Calculated properties

Au(001) contact on GaAs(001) with As replaced by S at the interface, 1.56×10¹⁴/cm² by r2SCAN (remark: a lone dopant may differ; an idealized interface; this method failed its lab check on Si and Ge) => substitutional impurity energy on the arsenic site in the bulk region of GaAs, referenced to the principal interface site 0.92 eV, E(As site, 8th atomic layer of GaAs) − E(main interface site) 0.73 eV, impurity energy on the As sublattice in the fourth atomic plane of GaAs, referenced to the principal interfacial site 0.31 eV, E_rel (As site, GaAs atomic layer 2, main interface site = 0) 0.00 eV
carbon impurity on the Si site at the Si(001)/SiO2 interface, structural model including a dimer, 1.69×10¹⁴/cm² by r2SCAN (remark: energies inside the oxide are probably several eV too high; an idealized interface; this method failed its lab check) => energy of the substitutional solute deep inside the Si region, relative to the primary interface site 0.87 eV, energy for Si-site substitution in the sixth atomic plane of Si with respect to the main interfacial site 0.79 eV, substitutional impurity energy in the third atomic plane of silicon, referenced to the principal interface site 0.68 eV, energy for Si-site substitution in the second atomic layer of Si with respect to the main interfacial site 0.00 eV, substitutional impurity energy in the first atomic plane of silicon, referenced to the principal interfacial site 2.41 eV, substitutional impurity energy on the silicon site in the bulk region of SiO2, referenced to the principal interface site 5.54 eV
Al substituting for Ge at the NiGe(001)/Ge(001) interface, 1.03×10¹⁴/cm² by HSE06 (remark: the contact is strongly strained; this method puts another site lower; an idealized interface; the same calculation in r2SCAN failed its lab check) => energy of the substitutional solute deep inside the Ge region, relative to the primary interface site 0.93 eV, substitutional impurity energy in the third atomic plane of germanium, referenced to the principal interface site 0.49 eV, energy on the Ge site in the third NiGe atomic layer relative to the main interface site 0.00 eV, substitutional impurity energy on the germanium site in the sixth atomic plane of NiGe, referenced to the principal interface site -0.06 eV, substitutional impurity energy on the germanium site in the bulk region of NiGe, referenced to the principal interface site 0.03 eV
Al- or Ga-site Be at the AlAs-on-GaAs(001) interface, 1.56×10¹⁴/cm² by r2SCAN => substitutional impurity energy on the gallium site in the bulk region of GaAs, referenced to the principal interface site -0.06 eV, E(Ga site, 8th atomic layer of GaAs) − E(main interface site) -0.05 eV, impurity energy on the Ga sublattice in the fourth atomic plane of GaAs, referenced to the principal interfacial site 0.00 eV, E_rel (Ga site, GaAs atomic layer 2, main interface site = 0) 0.06 eV, ΔE vs. main interface site (Al site, AlAs atomic layer 1) 0.13 eV, substitutional impurity energy on the aluminum site in the bulk region of AlAs, referenced to the principal interface site 0.34 eV
Al- or Ga-site Mn at the Al0.5Ga0.5As-on-GaAs(001) interface, 1.56×10¹⁴/cm² by HSE06 => substitutional impurity energy on the gallium site in the bulk region of GaAs, referenced to the principal interface site -0.02 eV, impurity energy on the Ga sublattice in the fourth atomic plane of GaAs, referenced to the principal interfacial site 0.00 eV, E_rel (Ga site, GaAs atomic layer 2, main interface site = 0) 0.02 eV, substitutional impurity energy on the gallium site in the bulk region of Al0.5Ga0.5As, referenced to the principal interface site 0.04 eV
B in place of Ge or Si at the interface of CoSi2(001) on Si0.5Ge0.5(001), 1.62×10¹⁴ per cm² by r2SCAN (remark: another sort of site lies lower; the contact is strongly strained; an idealized interface; this method failed its lab check) => substitutional impurity energy on the germanium site in the bulk region of Si0.5Ge0.5, referenced to the principal interface site 0.92 eV, substitutional impurity energy on the silicon site in the bulk region of Si0.5Ge0.5, referenced to the principal interface site 0.89 eV, energy for Ge-site substitution in the seventh Si0.5Ge0.5 atomic plane with respect to the main interfacial site 0.86 eV, energy on the Si site in the third Si0.5Ge0.5 atomic layer relative to the main interface site 0.67 eV, ΔE vs. main interface site (Si site, Si0.5Ge0.5 atomic layer 1) 0.19 eV, ΔE vs. main interface site (Ge site, Si0.5Ge0.5 atomic layer 1) 0.13 eV
interstitial O at the TiSi(101)/Si(001) interface, 1.69×10¹⁴/cm² by HSE06 (remark: another sort of site lies lower; an idealized interface; the same calculation in r2SCAN failed its lab check) => E(interstitial in Si interior) − E(main interface site) 0.28 eV, energy at an interstitial site in the interface with respect to the main interfacial site 0.00 eV, ΔE (interstitial in TiSi interior minus main interface site) 1.22 eV
arsenic replacing silicon at the interface between Ti5Si3(0001) and Si(111), 1.95×10¹⁴/cm² by HSE06 (remark: another sort of site lies lower; the contact is strongly strained; an idealized interface; the same calculation in r2SCAN failed its lab check) => energy of the substitutional solute deep inside the Si region, relative to the primary interface site 1.28 eV, substitutional impurity energy in the third atomic plane of silicon, referenced to the principal interface site 0.57 eV, E_rel (Si site, Ti5Si3 atomic layer 2, main interface site = 0) 0.00 eV, energy at an interstitial site in the interface with respect to the main interfacial site -0.57 eV, substitutional impurity energy on the silicon site in the bulk region of Ti5Si3, referenced to the principal interface site 0.18 eV
C54-TiSi2(010)//Si(001) interface, In on Si site, 1.35×10¹⁴/cm² by HSE06 (remark: the contact is strongly strained; an idealized interface; the same calculation in r2SCAN failed its lab check) => energy of the substitutional solute deep inside the Si region, relative to the primary interface site 1.80 eV, substitutional impurity energy in the third atomic plane of silicon, referenced to the principal interface site 0.63 eV, substitutional impurity energy in the first atomic plane of silicon, referenced to the principal interfacial site 0.00 eV, E(X_Si, bulk C54-TiSi2) − E(main interface site) 1.55 eV